DFT-r2SCAN predicts that RbYbHfF7 (space group Cmcm, No. 63) has an energy above hull (E_hull) of 2 meV/atom, a cohesive energy of the solid of 5.44 eV per atom, a Fermi-level density of states of 0.10 per eV per atom, a bare linear specific-heat coefficient γ_b of 2.3 mJ/(mol K²), a ρ of 5.69 g/cm3 and a formation enthalpy with spin-orbit coupling of -3.901 eV per atom.
DFT-r2SCAN gives V2WP3 (space group Pmc2_1, No. 26) an energy above hull (E_hull) of 97 meV/atom, a cohesive energy of the solid of 5.26 eV per atom, a Fermi-level density of states of 0.43 per eV per atom, a bare linear specific-heat coefficient γ_b of 6.12 mJ/(mol K²), a ρ of 7.64 g/cm3 and a formation enthalpy with spin-orbit coupling of -0.670 eV per atom.